When free carriers (electrons) in As2 O6 Tl1 (P-31m, No. 162) is calculated with r²SCAN+SOC, the Seebeck coefficient at 600 K (doping 1e+18 per cm³) is -425 μV/K, the Seebeck coefficient at 600 K (doping 1e+19 per cm³) is -233 μV/K and the Seebeck coefficient at 600 K (doping 1e+20 per cm³) is -83 μV/K.